Calculated properties

Zr₃S₂Te₂Se₂ (space group P1), P1 atomic arrangement with 40% mixed pairs by rev-vdW-DF2 => E_rel (reference: P1 ordering, 67% unlike pairs) -0.793 meV atom⁻¹
LaYNi₂Ga₂ (space group P3̄m1) by r2SCAN => abs(CQ) for Ga 53.5 MHz, maximum gallium nuclear quadrupole resonance (NQR) frequency 26.7 MHz
Cr4Al13Ge4 (space group F-43m) by r2SCAN => E_f -0.05 eV per atom
AcInTe₂ (space group I4₁/amd) by rev-vdW-DF2 => E_f -1.04 eV per atom